Calculated properties

We ran r²SCAN+rVV10 on Mg6Sb3P (space group Ia-3) and found that its net spin moment is 0.00 μB/atom.
When LiLa4CoO8 (space group Cmmm) is calculated with r²SCAN+U, the net spin moment is 0.00 μB/atom.